compound	space group	functional	zero-frequency electronic refractive index	optical dielectric constant	refractive index n (λ = 589 nm)	long-wavelength Δn	birefringence value (Δn) at λ = 589 nm	optical absorption edge at 1 μm⁻¹ (direct transitions only) [eV]
HoBiCd2O6	R3	r2SCAN shifted to the HSE06 gap	2.11	4.44	2.20	0.045	0.047	3.10